P-3m1 SiTe2(01-11) on Pna21 CdP2(100) was studied in r2SCAN+rVV10, where its shortest distance across equals 2.31 Å and its interface dipole equals 0.0140 eV. fcc Au (111) on a hexagonal GaS (0001) substrate was studied in r2SCAN+rVV10, where its shortest distance across equals 2.81 Å and its interface dipole equals 0.822 eV. bcc W (110) on a hexagonal BeO (11-20) substrate was studied in r2SCAN+rVV10, where its shortest distance across equals 2.21 Å and its interface dipole equals 1.37 eV. Within r2SCAN+rVV10, Pa-3 PdAs2(100) on P4mm BaTiO3(210) is found to have a shortest distance across of 1.83 Å and an interface dipole of 1.74 eV.